The (010) surface plane of RbAgUS3 (Cmcm) (top layer Rb, then 2 S) was studied in r2SCAN+rVV10, where its vertical relaxation of surface rubidium (negative towards the centre of the slab) equals -0.33 Å.

The (100) surface plane of TiGeO4 (Cmmm) (top layer O, then TiGeO2) was studied in r²SCAN, where its vertical relaxation of surface oxygen (negative towards the centre of the slab) equals -0.01 Å.